First-principles data

an independent-particle absorption spectrum with spin-orbit coupling (r2SCAN, with HSE06's shift) gives Br2Cl2Se in #121 (gap: HSE06, wavelength: 589, thickness: 500) a calculated absorption onset relative to the band gap with spin–orbit coupling of 0.11 eV, a refractive index at 589 nm including spin-orbit coupling of 2.50 and a birefringence at 589 nm with SOC of 0.212.